Compound & Space group & Theory & Result \\
\hline
Nb$_5$S$_2$ & #15 & DFT (r2SCAN) & conventional cell volume (Z = 4) 459.8 Å³; volume per atom 16.42 Å³ \\
Pt$_3$Sn & #225 & PET-OMat-S (machine-learned potential) & unit cell volume 270.9 Å³; number of formula units Z 4; volume per atom 16.93 Å³ \\
LiO2Cl & Cmcm & PET-OMat-S+D3(BJ) (machine-learned potential) & conventional cell volume 215.0 Å³; number of formula units Z 4 \\
Sr2Ca2P2O & I4/mmm & r²SCAN+rVV10 & unit cell volume (14 atoms) 325.4 Å³ \\
MgInGaHfO$_6$ & #146 & DFT (r2SCAN) & unit cell volume (hexagonal axes, 30 atoms) 337.8 Å³ \\
Cs$_3$YSb$_2$ & #72 & DFT (r2SCAN) & unit cell volume (24 atoms) 1231 Å³ \\
SrCu$_2$SbF$_8$ & #2 & DFT (PBEsol) & unit cell volume (Z = 1) 168.1 Å³ \\
TaNiCu$_2$ & #99 & r²SCAN-L & unit cell volume (Z = 1) 52.23 Å³ \\
BaZrO$_2$ & #160 & SevenNet-0 (machine-learned potential) & cell volume V (hexagonal axes, Z = 3) 252.3 Å³ \\
RbNaS & P4/nmm & r²SCAN+rVV10 & cell volume V 163.3 Å³; number of atoms in the cell 6 \\
CaNbB$_4$ & #191 & DFT (PBEsol) & unit cell volume (6 atoms) 61.52 Å³ \\
Hg5Zn2Se7 & I-4m2 & SG4 & cell volume V (Z = 2) 754.9 Å³; volume per atom 26.96 Å³ \\
B1 TiC & - & OFR2 & volume of the unit cell 80.48 Å³; number of atoms in the cell 8; volume per atom 10.06 Å³ \\
SrO$_2$ & #71 & MACE-MPA-0 (machine-learned potential) & unit cell volume (6 atoms) 94.16 Å³ \\
LaAgAu & #187 & DFT (r2SCAN) & unit cell volume 73.47 Å³; number of atoms in the cell 3 \\
Zn$_{35}$MoO$_{36}$ & #156 & r²SCANh & cell volume V (72 atoms) 856.8 Å³ \\
LuNbN$_2$F$_2$ & #115 & DFT (PBE) & cell volume 72.67 Å³; number of formula units Z 1 \\
NaAuSc$_2$O$_4$ & #164 & r²SCAN+rVV10 & cell volume V 100.5 Å³; number of formula units Z 1 \\
InTe & #194 & DFT (r2SCAN) & unit cell volume (8 atoms) 300.9 Å³ \\
KVN2 & P4/nmm & r²SCAN+rVV10 & cell volume 114.4 Å³; number of atoms in the cell 8 \\
foordite SnNb$_2$O$_6$ & - & DFT (LDA) & unit cell volume (Z = 4) 450.0 Å³; volume per atom 12.50 Å³ \\
SrY2O4 & Cmcm & r²SCAN+U & cell volume V 416.1 Å³; number of formula units Z 4 \\
RbCaSbCl$_6$ & #149 & PET-MAD-S 1.6 (machine-learned potential) & conventional cell volume (9 atoms) 308.2 Å³ \\
Ba$_3$Au & #164 & DFT (r2SCAN) & conventional cell volume 218.5 Å³; number of atoms in the cell 4; volume per atom 54.62 Å³ \\